Computed values

D019 yttrium trialuminide by r2SCAN -> ωp 4.41 eV, root-mean-square Fermi velocity 6.73 ×10⁵ m/s, ρλ 18.0 ×10⁻¹⁶ Ω m², smallest intraband plasma frequency 3.54 eV, Drude plasma energy (maximum over directions) 5.78 eV, figure of merit ρλ along the optimal transport axis 10.9 ×10⁻¹⁶ Ω m²